Formula & Space group & Method & Result \\
\hline
MoP2O7 & Pa-3 & r2SCAN+U & field gradient Vzz (Mo) 15.9 ×10²¹ V/m²; field gradient's asymmetry (Mo) 0.00; quadrupole coupling size (Mo) 8.48 MHz; highest NQR line (Mo) 2.54 MHz; field gradient Vzz (P) 4.99 ×10²¹ V/m²; field gradient's asymmetry (P) 0.00 \\
NdBi2O4I & P4/mmm & r2SCAN & field gradient Vzz (Bi) -17.7 ×10²¹ V/m²; field gradient's asymmetry (Bi) 0.00; quadrupole coupling size (Bi) 180 MHz; highest NQR line (Bi) 30.0 MHz; field gradient Vzz (O) 7.50 ×10²¹ V/m²; field gradient's asymmetry (O) 0.81 \\
SrZn2GaSi & I4mm & r2SCAN & field gradient Vzz (Sr) 2.31 ×10²¹ V/m²; field gradient's asymmetry (Sr) 0.00; quadrupole coupling size (Sr) 17.0 MHz; highest NQR line (Sr) 2.83 MHz; field gradient Vzz (Zn) -3.61 ×10²¹ V/m²; field gradient's asymmetry (Zn) 0.26 \\
Sr2GdCu2RuO8 & P4/mmm & r2SCAN+U & field gradient Vzz (Ru) -13.0 ×10²¹ V/m²; field gradient's asymmetry (Ru) 0.00; quadrupole coupling size (Ru) 145 MHz; highest NQR line (Ru) 43.5 MHz \\
ScRhIn4Ga & P4/mmm & r2SCAN & field gradient Vzz (Sc) -1.11 ×10²¹ V/m²; field gradient's asymmetry (Sc) 0.00; quadrupole coupling size (Sc) 5.88 MHz; highest NQR line (Sc) 1.26 MHz; field gradient Vzz (Rh) 0.96 ×10²¹ V/m²; field gradient's asymmetry (Rh) 0.00 \\
V3SeBr7 & Cm & r2SCAN+U+rVV10 & field gradient Vzz (Se) -2.94 ×10²¹ V/m²; field gradient's asymmetry (Se) 0.66 \\
Ti3MoGa & C2/m & r2SCAN & field gradient Vzz (Mo) -3.14 ×10²¹ V/m²; field gradient's asymmetry (Mo) 0.97; quadrupole coupling size (Mo) 1.67 MHz; highest NQR line (Mo) 0.444 MHz; field gradient Vzz (Ga) 5.99 ×10²¹ V/m²; field gradient's asymmetry (Ga) 0.02 \\
K3Cu2NiF9 & C2 & r2SCAN+U & field gradient Vzz (Cu) -23.6 ×10²¹ V/m²; field gradient's asymmetry (Cu) 0.86; quadrupole coupling size (Cu) 126 MHz; highest NQR line (Cu) 70.2 MHz; field gradient Vzz (Ni) 0.45 ×10²¹ V/m²; field gradient's asymmetry (Ni) 0.44 \\
BaTeO3 (barium tellurite) & P2_1/c & r2SCAN & field gradient Vzz (Ba) -9.07 ×10²¹ V/m²; field gradient's asymmetry (Ba) 0.33; quadrupole coupling size (Ba) 51.8 MHz; highest NQR line (Ba) 26.4 MHz; field gradient Vzz (Te) -42.9 ×10²¹ V/m²; field gradient's asymmetry (Te) 0.13 \\
Cs4U3NpS12 & Im-3m & r2SCAN+rVV10 & field gradient Vzz (Cs) 0.53 ×10²¹ V/m²; field gradient's asymmetry (Cs) 0.46; quadrupole coupling size (Cs) 0.044 MHz; highest NQR line (Cs) 0.009 MHz \\
Mg2Pt5B & I4mm & r2SCAN & field gradient Vzz (Mg) 1.68 ×10²¹ V/m²; field gradient's asymmetry (Mg) 0.01; quadrupole coupling size (Mg) 8.08 MHz; highest NQR line (Mg) 2.42 MHz; field gradient Vzz (B) 1.36 ×10²¹ V/m²; field gradient's asymmetry (B) 0.00 \\
TmNi4B & P6/mmm & r2SCAN & field gradient Vzz (B) -0.61 ×10²¹ V/m²; field gradient's asymmetry (B) 0.00; quadrupole coupling size (B) 0.600 MHz; highest NQR line (B) 0.300 MHz \\
Cs2AgBaBr5 & Cmc2_1 & r2SCAN+rVV10 & field gradient Vzz (Ag) 6.39 ×10²¹ V/m²; field gradient's asymmetry (Ag) 0.35; field gradient Vzz (Ba) 5.03 ×10²¹ V/m²; field gradient's asymmetry (Ba) 0.55; quadrupole coupling size (Ba) 28.7 MHz; highest NQR line (Ba) 15.1 MHz \\
La12InSn3 & P4/mmm & r2SCAN & field gradient Vzz (In) -0.34 ×10²¹ V/m²; field gradient's asymmetry (In) 0.00; quadrupole coupling size (In) 6.39 MHz; highest NQR line (In) 1.06 MHz \\
LaScS2 & R3m & r2SCAN & field gradient Vzz (La) -6.36 ×10²¹ V/m²; field gradient's asymmetry (La) 0.00; quadrupole coupling size (La) 31.7 MHz; highest NQR line (La) 6.79 MHz; field gradient Vzz (Sc) -0.53 ×10²¹ V/m²; field gradient's asymmetry (Sc) 0.00 \\
Ca2YMg3 & P4/mmm & r2SCAN & field gradient Vzz (Ca) -0.50 ×10²¹ V/m²; field gradient's asymmetry (Ca) 0.00; quadrupole coupling size (Ca) 0.495 MHz; highest NQR line (Ca) 0.106 MHz; field gradient Vzz (Y) 2.56 ×10²¹ V/m²; field gradient's asymmetry (Y) 0.00 \\
La3Ag3Bi4 & I-43d & r2SCAN+rVV10 & field gradient Vzz (Bi) -37.0 ×10²¹ V/m²; field gradient's asymmetry (Bi) 0.00; quadrupole coupling size (Bi) 377 MHz; highest NQR line (Bi) 62.9 MHz \\
Ti5Ga2Sn & I4/mcm & r2SCAN & field gradient Vzz (Ga) -3.40 ×10²¹ V/m²; field gradient's asymmetry (Ga) 0.92; quadrupole coupling size (Ga) 14.1 MHz; highest NQR line (Ga) 7.97 MHz; field gradient Vzz (Sn) 2.82 ×10²¹ V/m²; field gradient's asymmetry (Sn) 0.00 \\
LiScVF6 & P42nm & r2SCAN+U & field gradient Vzz (Li) -0.044 ×10²¹ V/m²; field gradient's asymmetry (Li) 0.23; quadrupole coupling size (Li) 0.043 MHz; highest NQR line (Li) 0.022 MHz; field gradient Vzz (Sc) 2.02 ×10²¹ V/m²; field gradient's asymmetry (Sc) 0.81 \\
ZrRh3Ge2 & P63/mmc & r2SCAN & field gradient Vzz (Zr) -4.86 ×10²¹ V/m²; field gradient's asymmetry (Zr) 0.00; quadrupole coupling size (Zr) 20.7 MHz; highest NQR line (Zr) 6.20 MHz; field gradient Vzz (Ge) 6.91 ×10²¹ V/m²; field gradient's asymmetry (Ge) 0.00 \\
BaPd2SnSb & P4/nmm & r2SCAN & field gradient Vzz (Ba) 2.26 ×10²¹ V/m²; field gradient's asymmetry (Ba) 0.00; quadrupole coupling size (Ba) 12.9 MHz; highest NQR line (Ba) 6.46 MHz; field gradient Vzz (Sn) -13.4 ×10²¹ V/m²; field gradient's asymmetry (Sn) 0.00 \\
RbNa2BiI6 & R3 & r2SCAN+rVV10 & field gradient Vzz (Rb) 1.37 ×10²¹ V/m²; field gradient's asymmetry (Rb) 0.00; quadrupole coupling size (Rb) 4.42 MHz; highest NQR line (Rb) 2.21 MHz; field gradient Vzz (Bi) -1.46 ×10²¹ V/m²; field gradient's asymmetry (Bi) 0.00 \\
RaZnAm2O5 & I4/mcm & r2SCAN & field gradient Vzz (Ra) -15.3 ×10²¹ V/m²; field gradient's asymmetry (Ra) 0.55; field gradient Vzz (Zn) -6.16 ×10²¹ V/m²; field gradient's asymmetry (Zn) 0.26; quadrupole coupling size (Zn) 18.2 MHz; highest NQR line (Zn) 5.38 MHz \\
Sr2CaAl2P4 & C2/m & r2SCAN & field gradient Vzz (Sr) 0.76 ×10²¹ V/m²; field gradient's asymmetry (Sr) 0.69; quadrupole coupling size (Sr) 5.59 MHz; highest NQR line (Sr) 0.895 MHz; field gradient Vzz (Ca) 4.07 ×10²¹ V/m²; field gradient's asymmetry (Ca) 0.03 \\